DFT results

Sr3GeS4 [Pmn21] was studied in r2SCAN+SOC, where its magnitude of the valence-band spin splitting equals 0.00 meV, its spin-splitting energy ΔE (CB) equals 0.00 meV and its SOC-induced spin-splitting parameter α (conduction band) equals 0.07 eV Å.